Calculated properties

DFT (r2SCAN) run on Fr2ZnCdAs2 (P-6m2), +1.5% biaxial strain in the (0001) plane finished: relative change in the (0001) interplanar spacing = -0.554 %
DFT (PBEsol) run on tetrapalladium sulfide (P-42_1c) finished: volume per atom = 14.4 A^3/atom
r2SCAN + SOC run on Ga2SeS2 (Imm2) (remark: The undoped crystal's own electrons and holes change the coefficient by 10 μV/K or more up to 10¹⁸ per cm³ at 900 K, and the second set's often at heavier doping and lower temperature too. Those values hang on the gap, and on giving electrons and holes the same relaxation time. r2SCAN usually makes a gap too narrow. HSE06 gives these bands a gap of 1.66 eV) finished: S_undoped(600 K) = -487 μV K⁻¹, S_undoped(900 K) = -317 μV K⁻¹
DFT (r2SCAN) run on La2RhPdP2 (P-6m2) finished: reflectance (λ = 450 nm) = 41 %, reflectance (λ = 550 nm) = 31 %, reflectance (λ = 633 nm) = 44 %, reflectance (λ = 650 nm) = 44 %
r2SCAN + SOC run on TaPtS5 (Cmcm), electrons in the conduction band (remark: The undoped crystal's own electrons and holes change the coefficient by 10 μV/K or more up to 10²⁰ per cm³ at 300 K, up to 10²⁰ at 600 K and up to 10²¹ at 900 K, and the second set's often at heavier doping and lower temperature too. Those values, of which some even have their sign reversed, hang on the overlap, and on giving electrons and holes the same relaxation time. r2SCAN can close a real gap. HSE06 gives these bands no gap) finished: Seebeck coefficient at 300 K and a carrier concentration of 1e+18 cm⁻³ = 4 μV K⁻¹, Seebeck coefficient at 300 K and a carrier concentration of 1e+19 cm⁻³ = 4 μV K⁻¹, Seebeck coefficient at 300 K and a carrier concentration of 1e+21 cm⁻³ = -5 μV K⁻¹
DFT (r2SCAN) run on Ba3Y4O9 (R32) finished: formation energy from the elements = -3.46 eV/atom
DFT (r2SCAN) run on Co2VSe4 (Cm) finished: bulk elastic modulus = 83 GPa
DFT (r2SCAN) run on CoNi2 (Pm) finished: electron occupation of the 3d subshell per cobalt atom = 7.7, mean energy of the filled cobalt 3d states measured from the Fermi level = -2.99 eV, electron occupation of the 3d subshell per nickel atom = 8.8, mean energy of the filled nickel 3d states measured from the Fermi level = -2.45 eV
r2SCAN+U+rVV10 run on CsTiSnBr6 (C2) finished: formation energy relative to the convex hull = 66 meV/atom, ρ = 3.81 g/cc, SOC-corrected formation energy = -1.340 eV/atom
PBE+D3 run on Na2In2SiS6 (Cc) finished: calculated bandgap energy = 2.30 eV; vs experiment: band gap = 3.27 eV (monoclinic)
r2SCAN+rVV10 with HSE06 band edges run on Fm-3m LiBr(100)/I4/mcm Ba3TiS5(001) interface finished: Ev(film) - Ev(substrate) = -3.05 eV, Ec(film) - Ec(substrate) = 0.882 eV
r2SCAN+rVV10 and HSE06 run on CrPSe2S2 (C2/m) finished: maximum polar-mode LO frequency ωLO = 600 cm-1
hybrid DFT (HSE06) run on Mg2Cd2SeS3 (P1) (remark: doubtful: it includes the strain energy of another functional's geometry) finished: mixing enthalpy with respect to P1 MgCdS2 and P1 MgCdSe2 = 3.388 meV/atom
r2SCAN + SOC run on W3MoSe6S2 (P3m1), electrons in the conduction band (remark: The undoped crystal's own electrons and holes change the coefficient by 10 μV/K or more up to 10¹⁸ per cm³ at 600 K and up to 10¹⁹ at 900 K, and the second set's often at heavier doping and lower temperature too. Those values hang on the gap, and on giving electrons and holes the same relaxation time. r2SCAN usually makes a gap too narrow. HSE06 gives these bands a gap of 0.78 eV) finished: Seebeck coefficient at 300 K and a carrier concentration of 1e+18 cm⁻³ = -442 μV K⁻¹, Seebeck coefficient at 300 K and a carrier concentration of 1e+19 cm⁻³ = -244 μV K⁻¹, Seebeck coefficient at 300 K and a carrier concentration of 1e+20 cm⁻³ = -65 μV K⁻¹
r2SCAN+rVV10 run on Rb4Ce3USe8 (R-3m) finished: mean Rb Bader volume = 28.9 Å^3, mean Ce Bader volume = 21.7 Å^3, mean U Bader volume = 23.1 Å^3, mean Se Bader volume = 40.0 Å^3
DFT (PBEsol) run on Ni5Cu2Au2 (Immm) finished: calculated bandgap energy = 0.00 eV
hybrid DFT (HSE06) run on BaNp2S4 (Cmcm) finished: calculated bandgap energy = 0.42 eV
DFT (r2SCAN) run on CaPd10P3 (Fm-3m) finished: zz component of the Ca electric-field-gradient tensor in its principal axis system = 0.00 ×10²¹ V/m², zz component of the P electric-field-gradient tensor in its principal axis system = 1.15 ×10²¹ V/m², electric field gradient asymmetry η at the phosphorus nucleus = 0.00
r2SCAN+U run on fresnoite-type K2V3O8 finished: formation energy from the elements = -2.46 eV/atom
DFT (r2SCAN) run on Ni5Ga4Al (P4/mmm) finished: plasma energy = 6.95 eV, √⟨v_F²⟩ = 7.40 ×10⁵ m/s, product of resistivity and mean free path = 7.67 ×10⁻¹⁶ Ω m², ωp,min = 6.69 eV, max. plasma freq. = 7.07 eV, ρλ along the most favorable axis = 7.41 ×10⁻¹⁶ Ω m²
DFT (r2SCAN) run on In2F3 (C2/m) finished: formation energy relative to the convex hull = 1 meV/atom, atomization energy per atom = 3.73 eV/atom, ρ = 5.29 g/cc
DFT (PBEsol) run on Ga2AlAs3 (P3m1), at 1 GPa finished: lowest ω_opt(Γ) (< 0 if imaginary) = 57.06 cm-1, direction-averaged lattice contribution to the thermal conductivity at 300 K = 32.96 W/(m K), lattice thermal conductivity perpendicular to the c axis at 300 K = 35.55 W/(m K), isotropic average of the lattice thermal conductivity tensor at 300 K in the absence of isotopic disorder = 33.41 W/(m K)
DFT (LDA) run on Ca4Mg (I4/m) finished: near-Fermi-level density of states (DOS, window half-width ≈ 0.2 eV) = 1.206 states/eV per atom
DD-PBE0 run on C4H2N10O7 (Pc), at 1.5 GPa finished: calculated smallest valence-to-conduction band gap at the same k-point = 4.346 eV